| Compound | Symmetry | Functional | Result |
|---|---|---|---|
| PaPuGe2O8 | I-4m2, no. 119 | DFT-r2SCAN | hole effective density of states (Nv) at room temperature 1.1e+21 per cm³; separation of the two highest valence bands in the VBM spin channel 0.12 eV |
| TlBiCoF6 | P3, no. 143 | r²SCAN+U | hole effective density of states (Nv) at room temperature 5e+20 per cm³; separation of the two highest valence bands in the VBM spin channel 0.02 eV; magnitude of the VBM offset between spin channels 0.26 eV |
| C14H19N2O2 | Cc, no. 9 | r²SCAN+rVV10 | hole effective density of states (Nv) at room temperature 8.4e+20 per cm³; separation of the two highest valence bands in the VBM spin channel 0.00 eV; magnitude of the VBM offset between spin channels 0.87 eV |
| FrTiVF6 | Imma, no. 74 | r²SCAN+U | hole effective density of states (Nv) at room temperature 2.1e+20 per cm³; separation of the two highest valence bands in the VBM spin channel 0.17 eV |
| Cr(SH)S | Pnma, no. 62 | DFT-r2SCAN | hole effective density of states (Nv) at room temperature 2.8e+19 per cm³; separation of the two highest valence bands in the VBM spin channel 0.15 eV; magnitude of the VBM offset between spin channels 0.43 eV |
| Sr3Ni2O6 | R-3c, no. 167 | r²SCAN+U | hole effective density of states (Nv) at room temperature 4.8e+20 per cm³; separation of the two highest valence bands in the VBM spin channel 0.00 eV; magnitude of the VBM offset between spin channels 0.06 eV |
| V2O3F | Amm2, no. 38 | r²SCAN+U | hole effective density of states (Nv) at room temperature 6.2e+19 per cm³; separation of the two highest valence bands in the VBM spin channel 0.01 eV; magnitude of the VBM offset between spin channels 1.87 eV |
| Ga2UBr6 | P21/c, no. 14 | r²SCAN+U | hole effective density of states (Nv) at room temperature 2.5e+20 per cm³; separation of the two highest valence bands in the VBM spin channel 0.00 eV; magnitude of the VBM offset between spin channels 0.11 eV |